Calculated properties

Li2NpPuF8 (I-4), 237Np Mössbauer spectrum
functional: DFT (r2SCAN)
Np IS vs. NpAl₂: 37 mm/s

NpOS (No. 129), 237Np nuclear gamma resonance (NGR) spectrum
functional: DFT (r2SCAN)
Np IS vs. NpAl₂: -2 mm/s

Np(BH4)3 (Fm-3c), 237Np Mössbauer spectrum
functional: DFT (r2SCAN)
Np IS vs. NpAl₂: 28 mm/s
Np quadrupole interaction eQV_zz: 0.00 mm/s

Li₄ScNp₃S₈ (No. 166), 237Np nuclear gamma resonance (NGR) spectrum
functional: DFT (r2SCAN)
Np IS vs. NpAl₂: 19 mm/s

NpS2I2 (C2/m), 237Np Mössbauer spectrum
functional: r2SCAN+rVV10
Np IS vs. NpAl₂: 7 mm/s